Simulation summary

* Ag2CuHF6 (space group Pmn21): r2SCAN+U volume 13 Å³/atom
* As1 Bi1 Tl2 (space group I4̄2d): HSE06 volume 35 Å³/atom